{"formula": "C11H10N2O2S2", "sg": "P-1", "xc": "r²SCAN+rVV10", "mean electron mass [m_e]": 4.10}
{"formula": "CdBe3S3Se", "sg": "Pmm2", "xc": "r²SCAN+D3(BJ)", "mean electron mass [m_e]": 0.39}
{"formula": "LiMn2(P2O7)2", "sg": "P1", "xc": "r²SCAN+U", "mean electron mass [m_e]": 2.10}
{"formula": "NiPt3O8", "sg": "R-3m", "xc": "r²SCAN+rVV10", "mean electron mass [m_e]": 3.10}
{"formula": "CsRbGeBr4", "sg": "I4mm", "xc": "LDA (VWN)", "mean electron mass [m_e]": 0.19}
{"formula": "COTe", "sg": "R3m", "xc": "optB88-vdW", "mean electron mass [m_e]": 1.01}
{"formula": "Na3Cr3SiSe8", "sg": "R-3m", "xc": "DFT-r2SCAN", "mean electron mass [m_e]": 0.57}
{"formula": "SnHgS2", "sg": "C2", "xc": "DFT-HSE06", "remark": "doubtful", "mean electron mass [m_e]": 0.21}
{"formula": "EuHCl", "sg": "P4/nmm", "xc": "DFT-r2SCAN", "mean electron mass [m_e]": 0.64}
{"formula": "KAlW2O8 (potassium aluminum tungstate)", "sg": "P-3m1", "xc": "DFT-r2SCAN", "mean electron mass [m_e]": 6.00}
{"formula": "RbKTl2O2", "sg": "Cm", "xc": "DFT-r2SCAN", "mean electron mass [m_e]": 0.44}
{"formula": "K2In2IBr5", "sg": "P1", "xc": "DFT (LDA)", "remark": "doubtful", "mean electron mass [m_e]": 0.49}